monoclinic PdAu₂Bi₂Sb₂ [C2/m] was studied in r2SCAN+rVV10, where its absolute value of eQV_zz/h at the bismuth nucleus equals 284 MHz, its highest NQR transition frequency for Bi equals 47.3 MHz, its EFG V_zz (Sb) equals 1.90 ×10²¹ V/m², its absolute value of eQV_zz/h at the antimony nucleus equals 24.9 MHz and its highest NQR transition frequency for Sb equals 7.43 MHz.

the cubic Si(100)/olivine-type BeAl₂O₄(101) heterojunction was studied in r2SCAN+rVV10 with HSE06 band edges, where its VBM of Si relative to BeAl₂O₄ equals 4.09 eV and its CBM of Si relative to BeAl₂O₄ equals -3.20 eV.